Calculated properties

Crystal & Symmetry & Theory & Result \\
\hline
LaAg$_{2}$Pt$_{3}$ & Cmmm & r2SCAN+SOC & volume of the conventional unit cell 234.6 Å³; number of atoms in the cell 12; volume per atom 19.55 Å³ \\
Ge$_{2}$Sb$_{2}$Te$_{5}$ & R3m & DFT-LDA & volume of the conventional unit cell (hexagonal axes, Z = 3) 790.1 Å³; volume per atom 29.26 Å³ \\
Sc$_{7}$Al$_{8}$WF$_{48}$ & R$\bar{3}$ & r2SCAN meta-GGA & volume of the conventional unit cell (hexagonal axes) 2544 Å³; number of atoms in the cell 192 \\
GaBNP & P-6m2 & revPBE+D3(BJ) & volume of the conventional unit cell (Z = 1) 56.43 Å³; volume per atom 14.11 Å³ \\
AlB$_{5}$N$_{6}$ & P3m1 & PET-OMat-S (machine-learned potential) & volume of the conventional unit cell (12 atoms) 80.52 Å³; volume per atom 6.710 Å³ \\
TiCoPd$_{2}$ & P4/mmm & DFT (PBEsol) & volume of the conventional unit cell (4 atoms) 53.68 Å³; volume per atom 13.42 Å³ \\
Pt & Fm-3m & PET-OMat-S (machine-learned potential) & volume of the conventional unit cell (4 atoms) 62.51 Å³; volume per atom 15.63 Å³ \\
4H-GaSe & - & r2SCAN+D3(BJ) & volume of the conventional unit cell 391.5 Å³; number of atoms in the cell 16; volume per atom 24.47 Å³ \\
MgRhCu$_{4}$ & Cmmm & DFT (PBE) & volume of the conventional unit cell (Z = 2) 157.7 Å³ \\
AlIn$_{3}$N$_{4}$ & P$\bar{4}$3m & revTPSS & volume of the conventional unit cell 114.6 Å³; number of formula units Z 1 \\
W3VSSe7 & P3m1 & PBE+D3(BJ) & volume of the conventional unit cell (Z = 1) 232.4 Å³ \\
HfNi$_{3}$Si$_{4}$ & Pm & r2SCAN meta-GGA & volume of the conventional unit cell 108.5 Å³; number of atoms in the cell 8; volume per atom 13.56 Å³ \\